First-principles data

When TiF3 (space group C2/c) is calculated with r2SCAN+U (remark: without LO-TO splitting), the highest zone-center phonon is 615 cm⁻¹. We ran r²SCAN on Ba3Pd6In5 (space group Immm) and found that its nearest neighbours (Pd–In) is 2.75 Å and its nearest neighbours (Ba–Pd) is 3.26 Å.